First-principles data

We ran r2SCAN with HSE06 band edges on Mg vacancy in MgNb2O6 [Pbcn] (remark: further charges may be stable) and found that its zero-phonon energy for electron capture at a centre of charge +1 is 3.77 eV, its Franck–Condon shift for electron capture at charge +1 is 1.36 eV, its mean phonon energy of the q → q − 1 electron-capture transition with q = +1 is 75 meV, its lower bound on the Huang–Rhys factor S for electron capture in charge state +1 is 18.0, its classical barrier height Eb for radiationless electron capture at defect charge +1 is 1.07 eV and its photoluminescence peak energy for radiative recombination of a conduction-band electron with the defect in charge state +1 is 2.41 eV.
We ran r2SCAN+rVV10 with HSE06 band edges on the V_O defect in Sn(IO3)4 [P-1] (atomic position 2i: 0.27, 0.14, 0.55) (remark: further charges may be stable) and found that its zero-phonon energy for electron capture at a centre of charge +2 is 2.30 eV, its Franck–Condon shift for electron capture at charge +2 is 1.36 eV, its mean phonon energy of the q → q − 1 electron-capture transition with q = +2 is 26 meV, its lower bound on the Huang–Rhys factor S for electron capture in charge state +2 is 52.0, its classical barrier height Eb for radiationless electron capture at defect charge +2 is 0.16 eV and its photoluminescence peak energy for radiative recombination of a conduction-band electron with the defect in charge state +2 is 0.94 eV.
When the H_i defect in Rb2PdF6 [Fm-3m] is calculated with r2SCAN with HSE06 band edges, the zero-phonon line for hole capture in charge state 0 is 2.37 eV, the structural relaxation energy after a defect of charge 0 captures a hole is 1.31 eV, the luminescence band maximum for radiative capture of a hole by the defect with charge 0 is 1.07 eV and the emission linewidth at 300 K for hole capture by the 0 charge state is 0.65 eV.
We ran DFT-HSE06 on the V_O defect in α-Al2O3 (remark: further charges may be stable) and found that its zero-phonon line for hole capture in charge state 0 is 4.06 eV, its structural relaxation energy after a defect of charge 0 captures a hole is 1.61 eV, its avg. phonon energy (h⁺ capture at q = 0) is 72 meV, its lower bound on the electron–phonon coupling strength (Huang–Rhys S) for hole capture at defect charge 0 is 22.3, its classical hole capture barrier from the configuration coordinate diagram (initial charge 0) is 0.93 eV and its luminescence band maximum for radiative capture of a hole by the defect with charge 0 is 2.45 eV.
When the In_Se defect in Mg2In2Se5 [P-3m1] (Wyckoff 2d, x = 1/3, y = 2/3, z = 0.4) is calculated with r2SCAN+rVV10 with HSE06 band edges (remark: further charges may be stable), the zero-phonon line for hole capture in charge state 0 is 0.92 eV, the structural relaxation energy after a defect of charge 0 captures a hole is 0.40 eV, the avg. phonon energy (h⁺ capture at q = 0) is 15 meV, the lower bound on the electron–phonon coupling strength (Huang–Rhys S) for hole capture at defect charge 0 is 25.7, the classical hole capture barrier from the configuration coordinate diagram (initial charge 0) is 0.17 eV and the luminescence band maximum for radiative capture of a hole by the defect with charge 0 is 0.52 eV.
When the Zn_N defect in Sr2ZnN2 [I4/mmm] is calculated with r2SCAN with HSE06 band edges, the zero-phonon line for hole capture in charge state 0 is 1.29 eV, the structural relaxation energy after a defect of charge 0 captures a hole is 0.36 eV, the avg. phonon energy (h⁺ capture at q = 0) is 47 meV and the luminescence band maximum for radiative capture of a hole by the defect with charge 0 is 0.94 eV.
We ran r2SCAN with HSE06 band edges on the F_Se defect in BaAgSeF [P4/nmm] (remark: further charges may be stable) and found that its zero-phonon energy for electron capture at a centre of charge 0 is 1.16 eV, its Franck–Condon shift for electron capture at charge 0 is 0.54 eV, its mean phonon energy of the q → q − 1 electron-capture transition with q = 0 is 17 meV, its lower bound on the Huang–Rhys factor S for electron capture in charge state 0 is 32.2, its classical barrier height Eb for radiationless electron capture at defect charge 0 is 0.18 eV and its photoluminescence peak energy for radiative recombination of a conduction-band electron with the defect in charge state 0 is 0.62 eV.
We ran r2SCAN with HSE06 band edges on Ba vacancy in BaGeOF4 [Pbcm] and found that its zero-phonon energy for electron capture at a centre of charge -1 is 3.93 eV, its Franck–Condon shift for electron capture at charge -1 is 1.65 eV, its mean phonon energy of the q → q − 1 electron-capture transition with q = -1 is 53 meV, its lower bound on the Huang–Rhys factor S for electron capture in charge state -1 is 31.1, its classical barrier height Eb for radiationless electron capture at defect charge -1 is 0.79 eV and its photoluminescence peak energy for radiative recombination of a conduction-band electron with the defect in charge state -1 is 2.28 eV.
When the Sb_Ti defect in ordered PbZr0.5Ti0.5O3 [R3m] is calculated with DFT-HSE06, the zero-phonon line for hole capture in charge state 0 is 3.21 eV, the structural relaxation energy after a defect of charge 0 captures a hole is 0.77 eV, the avg. phonon energy (h⁺ capture at q = 0) is 79 meV, the classical hole capture barrier from the configuration coordinate diagram (initial charge 0) is 1.93 eV, the luminescence band maximum for radiative capture of a hole by the defect with charge 0 is 2.44 eV and the emission linewidth at 300 K for hole capture by the 0 charge state is 0.61 eV.
We ran r2SCAN with HSE06 band edges on the Br_Se defect in BaCuSeF [P4/nmm] and found that its zero-phonon line for hole capture in charge state -1 is 1.57 eV, its structural relaxation energy after a defect of charge -1 captures a hole is 0.56 eV, its avg. phonon energy (h⁺ capture at q = -1) is 17 meV, its lower bound on the electron–phonon coupling strength (Huang–Rhys S) for hole capture at defect charge -1 is 33.0, its classical hole capture barrier from the configuration coordinate diagram (initial charge -1) is 0.46 eV and its luminescence band maximum for radiative capture of a hole by the defect with charge -1 is 1.02 eV.
We ran r2SCAN with HSE06 band edges on Se on Br's site in K2(OH)Br [P21/m] and found that its zero-phonon energy for electron capture at a centre of charge 0 is 2.72 eV, its Franck–Condon shift for electron capture at charge 0 is 0.83 eV, its mean phonon energy of the q → q − 1 electron-capture transition with q = 0 is 37 meV, its lower bound on the Huang–Rhys factor S for electron capture in charge state 0 is 22.1, its classical barrier height Eb for radiationless electron capture at defect charge 0 is 1.09 eV and its photoluminescence peak energy for radiative recombination of a conduction-band electron with the defect in charge state 0 is 1.90 eV.
When the Ga_Sr defect in Sr2GaAlSe5 [Cmc21] (4a (0, 0.12, 0.38)) is calculated with r2SCAN+rVV10 with HSE06 band edges (remark: further charges may be stable), the zero-phonon line for hole capture in charge state 0 is 1.28 eV, the structural relaxation energy after a defect of charge 0 captures a hole is 0.63 eV, the avg. phonon energy (h⁺ capture at q = 0) is 19 meV, the lower bound on the electron–phonon coupling strength (Huang–Rhys S) for hole capture at defect charge 0 is 33.7, the classical hole capture barrier from the configuration coordinate diagram (initial charge 0) is 0.16 eV and the luminescence band maximum for radiative capture of a hole by the defect with charge 0 is 0.65 eV.